Simulation summary

At the PET-MAD-S 1.6 (machine-learned potential) level, Al (#206) shows a unit cell volume (16 atoms) of 368.7 Å³ and a volume per atom of 23.04 Å³.
According to GGA-PBEsol, InCu₂Sb (#166) has a unit cell volume (hexagonal axes) of 224.3 Å³, a number of atoms in the cell of 12 and a volume per atom of 18.69 Å³.
At the r2SCAN+rVV10 level, Hg₂ZnTe₂Cl₂ (#24) shows a unit cell volume of 817.3 Å³ and a number of atoms in the cell of 28.
At the GGA-PBE level, SrPbF₄ (#166) shows a unit cell volume (hexagonal axes, Z = 3) of 312.9 Å³.
At the r²SCAN level, Sc8P3Se4 (C2/m) shows a unit cell volume (30 atoms) of 610.8 Å³.
According to GGA-PBEsol, Sc₂In (#194) has a unit cell volume of 133.0 Å³, a number of atoms in the cell of 6 and a volume per atom of 22.17 Å³.
According to r2SCAN+rVV10, LaAs₂ (#64) has a unit cell volume (24 atoms) of 595.9 Å³.
According to RPBE+D3, InB₃Sb₄ (#215) has a unit cell volume of 179.2 Å³, a number of formula units Z of 1 and a volume per atom of 22.40 Å³.
According to GGA-PBE, KF (Fm-3m) has a unit cell volume (8 atoms) of 159.1 Å³.
According to HSE, Mg₇CoV₈O₁₆ (#2) has a unit cell volume (Z = 1) of 307.5 Å³.
At the r²SCAN level, Cs₂P₂S₆ (#71) shows a unit cell volume (Z = 2) of 631.6 Å³.
According to r²SCAN, Ag₃In₃BiSb (#6) has a unit cell volume (Z = 1) of 197.7 Å³ and a volume per atom of 24.71 Å³.
At the MACE-MPA-0 (machine-learned potential) level, Zr₂V₃N₅ (#166) shows a unit cell volume (hexagonal axes, Z = 3) of 304.1 Å³.
According to r2SCAN-L, BaAuAs (#194) has a unit cell volume (Z = 2) of 166.5 Å³.
At the r2SCAN+rVV10 level, SnSeS (#216) shows a unit cell volume of 1195 Å³ and a number of formula units Z of 16.
At the r²SCAN level, CsKNa2Te2 (P-3m1) shows a unit cell volume of 226.3 Å³ and a number of formula units Z of 1.
According to r²SCAN, Cs₂NaCo(CN)₆ (#14) has a unit cell volume (32 atoms) of 618.9 Å³.
According to rev-vdW-DF2, OsBi₆O₁₂ (#148) has a unit cell volume (hexagonal axes) of 861.5 Å³ and a number of atoms in the cell of 57.
According to GGA-PBE, H₄MnO₂BrCl (#8) has a unit cell volume (18 atoms) of 274.7 Å³.
At the MS-B86bl level, SbTeSe (#12) shows a unit cell volume of 383.1 Å³, a number of atoms in the cell of 12 and a volume per atom of 31.93 Å³.
According to r2SCAN+SOC, B2 ScAg (#221) has a unit cell volume of 39.89 Å³ and a number of formula units Z of 1.
At the MACE-MPA-0 (machine-learned potential) level, Ni₃InBi (#187) shows a unit cell volume of 84.24 Å³ and a number of formula units Z of 1.
According to PBEsol+D3(BJ), Ba₂Al₃Sn (#25) has a unit cell volume of 178.3 Å³ and a number of atoms in the cell of 6.
At the PET-OMAD-S (machine-learned potential) level, PbSnTe₂ (#123) shows a unit cell volume (Z = 1) of 129.3 Å³.